{"formula": "CaZn₃Fe₈O₁₆", "sg": "No. 122", "xc": "r2SCAN+U", "cell volume V (Z = 4) [Å³]": 1247, "volume per atom [Å³]": 11.13}
{"formula": "PbGa₂O₄", "sg": "No. 40", "xc": "DFT-r2SCAN", "cell volume V (Z = 4) [Å³]": 424.2}
{"formula": "BiSnCl₅", "sg": "No. 4", "xc": "r2SCAN+rVV10", "cell volume V (Z = 2) [Å³]": 392.6}
{"formula": "1T-TiSe2", "sg": "P-3m1", "xc": "r2SCAN+D3(BJ)-ATM", "cell volume V (3 atoms) [Å³]": 66.12}
{"formula": "Sc2Au2CuZnAl2", "sg": "P-4m2", "xc": "HSE12", "cell volume V (8 atoms) [Å³]": 132.9}
{"formula": "BeCu₂PbS₄", "sg": "No. 121", "xc": "DFT-PBEsol", "cell volume V (16 atoms) [Å³]": 298.3}
{"formula": "gallium antimonate", "sg": "No. 113", "xc": "DFT-r2SCAN", "cell volume V (Z = 2) [Å³]": 129.8}
{"formula": "Ga₆AsP₃Sb₂", "sg": "No. 1", "xc": "PET-MAD-S 1.6+D3(BJ) (machine-learned potential)", "cell volume V [Å³]": 274.4, "number of formula units Z": 1, "volume per atom [Å³]": 22.87}
{"formula": "ZrSi2-type hafnium disilicide", "xc": "PET-OMat-S (machine-learned potential)", "cell volume V [Å³]": 197.1, "number of formula units Z": 4, "volume per atom [Å³]": 16.42}
{"formula": "Sn₃GeS₂Se₆", "sg": "No. 156", "xc": "HSE06+D3(BJ)", "cell volume V [Å³]": 276.9, "number of formula units Z": 1}
{"formula": "Nb2MnCo2Ga", "sg": "R-3m", "xc": "DFT-r2SCAN", "cell volume V (hexagonal axes) [Å³]": 754.9, "number of formula units Z": 9, "volume per atom [Å³]": 13.98}
{"formula": "epsilon-titanium monoxide", "xc": "DFT-HSE06", "cell volume V (Z = 3) [Å³]": 60.57, "volume per atom [Å³]": 10.10}
{"formula": "CdInBr₃", "sg": "No. 62", "xc": "r2SCAN+rVV10", "cell volume V (Z = 4) [Å³]": 589.0}
{"formula": "ZGP", "sg": "No. 115", "xc": "DFT-r2SCAN", "cell volume V [Å³]": 79.56, "number of formula units Z": 1}
{"formula": "BaNd₂Mn₂O₇", "sg": "No. 139", "xc": "DFT-r2SCAN", "cell volume V (24 atoms) [Å³]": 311.5, "volume per atom [Å³]": 12.98}
{"formula": "K3W2Co4As6", "sg": "C2/m", "xc": "DFT-r2SCAN", "cell volume V [Å³]": 618.0, "number of formula units Z": 2, "volume per atom [Å³]": 20.60}
{"formula": "HfSnO4", "sg": "R-3m", "xc": "MACE-MPA-0 (machine-learned potential)", "cell volume V (hexagonal axes, 18 atoms) [Å³]": 198.8}
{"formula": "Ga₃O₄", "sg": "No. 15", "xc": "DFT-r2SCAN", "cell volume V (Z = 8) [Å³]": 623.3}
{"formula": "AgGa₂AsTe₂", "sg": "No. 119", "xc": "vdW-DF2", "cell volume V [Å³]": 382.3, "number of formula units Z": 2}
{"formula": "Ag₃Zn₃Ga₂", "sg": "No. 187", "xc": "DFT-PBE", "cell volume V (8 atoms) [Å³]": 131.0, "volume per atom [Å³]": 16.38}
{"formula": "Sr2In6Ga", "sg": "P-3m1", "xc": "DFT-r2SCAN", "cell volume V (9 atoms) [Å³]": 246.1}
{"formula": "Fe8Co2Al9Si", "sg": "P4/m", "xc": "DFT-r2SCAN", "cell volume V (20 atoms) [Å³]": 242.8, "volume per atom [Å³]": 12.14}
{"formula": "Cd2ZnSSe2", "sg": "I-4m2", "xc": "MACE-MPA-0 (machine-learned potential)", "cell volume V [Å³]": 319.8, "number of atoms in the cell": 12}
{"formula": "BiMg₈RhSn₁₄O₄₀", "sg": "No. 1", "xc": "DFT-HSE06", "cell volume V [Å³]": 828.2, "number of atoms in the cell": 64}